Computed values

According to r2SCAN+rVV10, La<sub>6</sub>SnAs<sub>2</sub>Se<sub>3</sub> in No. 12 has a lanthanum 5d occupation number per atom of 2.0, a lanthanum 4f occupation number per atom of 0.2, an occupied La 4f band center relative to the Fermi level of -2.13 eV, a tin 5s occupation number per atom of 1.3, an occupied Sn 5s band center relative to the Fermi level of -6.83 eV and a tin 5p occupation number per atom of 2.9. At the LDA (VWN) level, Mo2Ru3 in P3m1 (at 12 GPa) shows a near-Fermi-level density of states (DOS, window half-width ≈ 0.2 eV) of 0.864 states/eV per atom. At the r²SCAN level, Ba<sub>4</sub>SrSn<sub>5</sub>O<sub>15</sub> in No. 166 shows a m<sub>e</sub>* (DOS) of 0.20 m_e, a N<sub>C</sub> (300 K) of 2.3e+18 per cm³, an energy separation to the next conduction band of 2.20 eV, an effective mass of holes of 2.1 m_e, a density-of-states mass m<sub>d</sub>* for holes of 5.3 m_e and a 300 K effective density of valence-band states N<sub>V</sub> of 3.1e+20 per cm³. According to r2SCAN+rVV10, ScAsO<sub>3</sub> in No. 148 has a cell volume per atom of 14 Å³ per atom. At the r²SCAN level, CaIrZn<sub>11</sub> in No. 12 shows a real permittivity ε′ at 633 nm of -12 and an absorptive part ε<sub>2</sub> of the complex permittivity for 633 nm light of 20. According to SevenNet-0 (machine-learned potential), HfTi2Ru3Fe3Ge3 in Imm2 has a cell volume per atom of 14 Å³ per atom. According to r²SCAN, Ni<sub>2</sub>Pt in No. 63 has a plasma frequency of 5.49 eV, a r.m.s. Fermi speed of 3.51 ×10⁵ m/s, a ρ·λ of 7.52 ×10⁻¹⁶ Ω m², a minimum plasma frequency of 5.32 eV, a ħω_p (max) of 5.63 eV and a ρλ along the most favorable axis of 6.99 ×10⁻¹⁶ Ω m². At the r²SCAN level, CsAsF4 in P21 shows a second-order elastic constant C<sub>46</sub> of -0.7 GPa. According to r²SCAN, CaLaInAl in No. 216 has a N_3d(E<sub>F</sub>) of Ca in states/(eV·Ca atom) of 0.44, a N_5d(E<sub>F</sub>) of La in states/(eV·La atom) of 0.70, a N_4f(E<sub>F</sub>) of La in states/(eV·La atom) of 0.14, a N_5s(E<sub>F</sub>) of In in states/(eV·In atom) of 0.045, a N_5p(E<sub>F</sub>) of In in states/(eV·In atom) of 0.41 and a N_3p(E<sub>F</sub>) of Al in states/(eV·Al atom) of 0.50. According to r2SCAN with HSE06 band edges, S vacancy in Cu2MgSiS4 in Pmn21 (site 2a at 0 0.36 0.89) (remark: further charges may be stable) has a ZPL position for electron capture by a center of charge +2 of 2.21 eV, a relaxation energy for electron capture in charge state +2 of 0.37 eV, a ⟨ħω⟩ (e⁻ capture, initial q = +2) of 38 meV, a lower-bound Huang-Rhys factor for capture of an electron by the defect with charge +2 of 9.7, a classical nonradiative multiphonon (NMP) barrier for electron capture in charge state +2 of 2.26 eV and a peak photon energy emitted if electron capture by the +2 charge state is radiative of 1.84 eV. At the r²SCAN level, TiS<sub>2</sub> in No. 14 (remark: without LO-TO splitting) shows a maximum zone-center phonon frequency (no LO-TO splitting) of 413 1/cm. At the r2SCAN+rVV10 with HSE06 band edges level, a bilayer with Mo<sub>x</sub>W<sub>1−x</sub>S<sub>2</sub> (x = 0.5) on top of WSi<sub>2</sub>N<sub>4</sub> shows a conduction band offset of the top layer with respect to the bottom layer of -1.051 eV.